Q: What does r²SCAN+U give for Y3VO5(OH)3 (space group P21/m) (evaluated at temperature T = 300 K)?
A: The cubic anharmonic force as a percentage of the harmonic force at classical thermal displacements is 17.

Q: What does r2SCAN give for LiYbF4 (space group I41/a) (at 600 K)?
A: The cubic anharmonic force as a percentage of the harmonic force at classical thermal displacements is 27, the 100 × τ_4ph⁻¹/τ_total⁻¹ for heat-carrying modes is 12 and the Wigner coherence term as a percentage of total κL is 22.

Task: estimate the r²SCAN+U result for SrLaFeSnO6 (space group Pc) (at 300 K).
Answer: cubic anharmonic force as a percentage of the harmonic force at classical thermal displacements 15, 100 × τ_4ph⁻¹/τ_total⁻¹ for heat-carrying modes 6 and Wigner coherence term as a percentage of total κL 13

Q: What does r2SCAN give for CuZn2InSe4 (space group I-42m) (at 300 K)?
A: The cubic anharmonic force as a percentage of the harmonic force at classical thermal displacements is 22, the 100 × τ_4ph⁻¹/τ_total⁻¹ for heat-carrying modes is 15 and the Wigner coherence term as a percentage of total κL is 2.

Task: estimate the r²SCAN+rVV10 result for monoclinic MnSb2S4 (space group C2/m) (evaluated at temperature T = 300 K).
Answer: cubic anharmonic force as a percentage of the harmonic force at classical thermal displacements 19, 100 × τ_4ph⁻¹/τ_total⁻¹ for heat-carrying modes 7 and Wigner coherence term as a percentage of total κL 14

Task: estimate the r2SCAN result for GaAsO4 (space group C2221) (evaluated at temperature T = 300 K).
Answer: cubic anharmonic force as a percentage of the harmonic force at classical thermal displacements 15

Q: What does r²SCAN+rVV10 give for Ba2Sr2As2O (space group I4/mmm) (evaluated at temperature T = 300 K)?
A: The cubic anharmonic force as a percentage of the harmonic force at classical thermal displacements is 17, the 100 × τ_4ph⁻¹/τ_total⁻¹ for heat-carrying modes is 14 and the Wigner coherence term as a percentage of total κL is 9.

Task: estimate the r2SCAN result for Ga5As3S3 (space group Pmm2) (evaluated at temperature T = 600 K).
Answer: cubic anharmonic force as a percentage of the harmonic force at classical thermal displacements 24, 100 × τ_4ph⁻¹/τ_total⁻¹ for heat-carrying modes 18 and Wigner coherence term as a percentage of total κL 3

Q: What does r2SCAN give for SrAl4S7 (space group Pmn21) (at 600 K)?
A: The cubic anharmonic force as a percentage of the harmonic force at classical thermal displacements is 24, the 100 × τ_4ph⁻¹/τ_total⁻¹ for heat-carrying modes is 23 and the Wigner coherence term as a percentage of total κL is 49.

Q: What does r2SCAN give for La2TiS5 (space group Pnma) (at 600 K)?
A: The cubic anharmonic force as a percentage of the harmonic force at classical thermal displacements is 21, the 100 × τ_4ph⁻¹/τ_total⁻¹ for heat-carrying modes is 9 and the Wigner coherence term as a percentage of total κL is 28.

Task: estimate the r2SCAN result for Sc3AlO6 (space group Cmc21) (at 300 K).
Answer: cubic anharmonic force as a percentage of the harmonic force at classical thermal displacements 14, 100 × τ_4ph⁻¹/τ_total⁻¹ for heat-carrying modes 7 and Wigner coherence term as a percentage of total κL 17

Task: estimate the r²SCAN+U result for V3Si2O8 (space group Pc) (evaluated at temperature T = 600 K).
Answer: cubic anharmonic force as a percentage of the harmonic force at classical thermal displacements 21, 100 × τ_4ph⁻¹/τ_total⁻¹ for heat-carrying modes 3 and Wigner coherence term as a percentage of total κL 11

Q: What does r²SCAN+rVV10 give for Ba2SnTe2S2 (space group P21/m) (evaluated at temperature T = 300 K)?
A: The cubic anharmonic force as a percentage of the harmonic force at classical thermal displacements is 20, the 100 × τ_4ph⁻¹/τ_total⁻¹ for heat-carrying modes is 16 and the Wigner coherence term as a percentage of total κL is 14.

Q: What does r²SCAN+rVV10 give for Cs4CuAgAs2 (space group C2/m) (evaluated at temperature T = 300 K)?
A: The cubic anharmonic force as a percentage of the harmonic force at classical thermal displacements is 27, the 100 × τ_4ph⁻¹/τ_total⁻¹ for heat-carrying modes is 16 and the Wigner coherence term as a percentage of total κL is 17.

Task: estimate the r2SCAN result for Gd3NCl6 (space group P-1) (at 300 K).
Answer: cubic anharmonic force as a percentage of the harmonic force at classical thermal displacements 17, 100 × τ_4ph⁻¹/τ_total⁻¹ for heat-carrying modes 17 and Wigner coherence term as a percentage of total κL 39

Q: What does r²SCAN+rVV10 give for InAlS3 (space group Cmc21) (at 300 K)?
A: The cubic anharmonic force as a percentage of the harmonic force at classical thermal displacements is 18, the 100 × τ_4ph⁻¹/τ_total⁻¹ for heat-carrying modes is 6 and the Wigner coherence term as a percentage of total κL is 2.

Q: What does r2SCAN give for Co5MnSe8 (space group F-43m) (evaluated at temperature T = 600 K)?
A: The cubic anharmonic force as a percentage of the harmonic force at classical thermal displacements is 23, the 100 × τ_4ph⁻¹/τ_total⁻¹ for heat-carrying modes is 7 and the Wigner coherence term as a percentage of total κL is 4.

Task: estimate the r2SCAN result for Ga3AlO6 (space group R-3) (evaluated at temperature T = 600 K).
Answer: cubic anharmonic force as a percentage of the harmonic force at classical thermal displacements 17, 100 × τ_4ph⁻¹/τ_total⁻¹ for heat-carrying modes 8 and Wigner coherence term as a percentage of total κL 17

Task: estimate the r2SCAN result for HgAu2F8 (space group P4/mcc) (evaluated at temperature T = 300 K).
Answer: cubic anharmonic force as a percentage of the harmonic force at classical thermal displacements 18, 100 × τ_4ph⁻¹/τ_total⁻¹ for heat-carrying modes 20 and Wigner coherence term as a percentage of total κL 26

Q: What does r2SCAN give for LaBS3 (space group P21/m) (evaluated at temperature T = 300 K)?
A: The cubic anharmonic force as a percentage of the harmonic force at classical thermal displacements is 17, the 100 × τ_4ph⁻¹/τ_total⁻¹ for heat-carrying modes is 21 and the Wigner coherence term as a percentage of total κL is 22.

Task: estimate the r²SCAN+rVV10 result for BaV2O2F8 (space group P-1) (evaluated at temperature T = 300 K).
Answer: cubic anharmonic force as a percentage of the harmonic force at classical thermal displacements 16, 100 × τ_4ph⁻¹/τ_total⁻¹ for heat-carrying modes 13 and Wigner coherence term as a percentage of total κL 13

Task: estimate the r2SCAN result for Hf5Te4 (space group I4/m) (evaluated at temperature T = 300 K).
Answer: cubic anharmonic force as a percentage of the harmonic force at classical thermal displacements 16, 100 × τ_4ph⁻¹/τ_total⁻¹ for heat-carrying modes 3 and Wigner coherence term as a percentage of total κL 3

Q: What does r2SCAN give for La2HfO5 (space group Cmcm) (evaluated at temperature T = 600 K)?
A: The cubic anharmonic force as a percentage of the harmonic force at classical thermal displacements is 21, the 100 × τ_4ph⁻¹/τ_total⁻¹ for heat-carrying modes is 13 and the Wigner coherence term as a percentage of total κL is 18.

Q: What does r2SCAN give for Zr2Ni2InBi (space group I-42d) (evaluated at temperature T = 600 K)?
A: The cubic anharmonic force as a percentage of the harmonic force at classical thermal displacements is 18, the 100 × τ_4ph⁻¹/τ_total⁻¹ for heat-carrying modes is 6 and the Wigner coherence term as a percentage of total κL is 5.